Formula  Space group  Method  Remark  Result
cubic GaMgSrBa  #216  DFT-r2SCAN  -  volume of the conventional unit cell 556.3 Å³; number of formula units Z 4
Y3CBi  P63/mmc  DFT-PBEsol  -  volume of the conventional unit cell (10 atoms) 233.7 Å³
tetragonal HgNaCl  #129  r2SCAN+rVV10  -  volume of the conventional unit cell (6 atoms) 146.8 Å³
monoclinic AuFe2C  #12  DFT-r2SCAN  -  volume of the conventional unit cell 91.79 Å³; number of atoms in the cell 8
tetragonal FeSi2  #139  DFT-PBEsol  -  volume of the conventional unit cell (6 atoms) 68.74 Å³
monoclinic Ga2CuAgTe2S2  #5  r2SCAN+rVV10  -  volume of the conventional unit cell 381.1 Å³; number of atoms in the cell 16; volume per atom 23.82 Å³
In3AlAs4  Cmmm  SCAN+rVV10  -  volume of the conventional unit cell (16 atoms) 345.1 Å³
hexagonal Hg3AsS4Br  #186  r2SCAN+D3  -  volume of the conventional unit cell (18 atoms) 451.3 Å³
chalcopyrite AlAgSe2  -  DFT-HSE06  -  volume of the conventional unit cell 395.8 Å³; number of formula units Z 4
rhombohedral Zn16Pr2Li  #160  DFT-r2SCAN  -  volume of the conventional unit cell (hexagonal axes, 57 atoms) 914.9 Å³
orthorhombic Ti2PbSrO6  #25  PET-OMat-S (machine-learned potential)  doubtful: it relaxed to a cell whose proportions differ from the given one's by over 8%  volume of the conventional unit cell 138.9 Å³; number of atoms in the cell 10
tetragonal GaGe2  #141  DFT-r2SCAN  -  volume of the conventional unit cell (12 atoms) 277.2 Å³; volume per atom 23.10 Å³